Computed values

chalcopyrite InLiS2 in I-42d / r2SCAN / volume of the unit cell: 364.3 Å³ / number of atoms in the cell: 16 / volume per atom: 22.77 Å³
FeSi2 in P42/mnm / optPBE-vdW / volume of the unit cell: 90.47 Å³ / number of atoms in the cell: 6
CsLi2AsS4 in I-42m / r²SCAN+rVV10 / volume of the unit cell (16 atoms): 396.6 Å³ / volume per atom: 24.79 Å³
HfSi2GeO8 in Cmm2 / MACE-MPA-0 (machine-learned potential) / volume of the unit cell (Z = 2): 227.7 Å³ / volume per atom: 9.489 Å³
BiRb2Cs2H in Cmc21 / r²SCAN+rVV10 / volume of the unit cell (24 atoms): 1025 Å³ / volume per atom: 42.71 Å³
cubic BaF2 in Fm-3m / PBE+D3(BJ) / volume of the unit cell (12 atoms): 242.1 Å³ / volume per atom: 20.18 Å³
Sc4Sr3O9 in R3 / PBEsol / volume of the unit cell (hexagonal axes): 646.8 Å³ / number of atoms in the cell: 48 / volume per atom: 13.48 Å³
Al4MgSc5 in P4/mmm / r2SCAN / volume of the unit cell: 199.1 Å³ / number of formula units Z: 1
W / GFN1-xTB (tight binding) / volume of the unit cell (2 atoms): 34.15 Å³
AgAuF6 in R-3 / r2SCAN / volume of the unit cell (hexagonal axes, 24 atoms): 382.9 Å³
Ta5V in P4/mmm / SOGGA / volume of the unit cell (Z = 1): 101.3 Å³ / volume per atom: 16.89 Å³
PtO in P42/mmc / r2SCAN / volume of the unit cell: 51.56 Å³ / number of atoms in the cell: 4
Sn2Si3Ge2C in Pm / PET-OMat-S (machine-learned potential) / volume of the unit cell: 173.8 Å³ / number of formula units Z: 1
TiCoLi2O4 in P-1 / rigid-ion Morse (force field) / volume of the unit cell (16 atoms): 146.1 Å³
MnAg3Zn4 in P4/mmm / r2SCAN / volume of the unit cell: 122.1 Å³ / number of atoms in the cell: 8
SrP3 in C2/m / LAK / volume of the unit cell: 367.7 Å³ / number of formula units Z: 4 / volume per atom: 22.98 Å³